RbOH·H2O in #36, oxygen vacancy, site at 0 0.47 0.1, multiplicity 4, Wyckoff letter a / HSE06 hybrid DFT (remark: further charges may be stable) / transition level (+2/0) above Ev: 3.18 eV / transition level (+2/0) below Ec: 2.96 eV
titanium copper silicide (Ti3Cu4Si6) in #139 / r2SCAN meta-GGA / Si–Si nearest-neighbor distance: 2.25 Å / nearest-neighbour bond length d(Cu–Si): 2.31 Å / nearest-neighbour bond length d(Ti–Si): 2.61 Å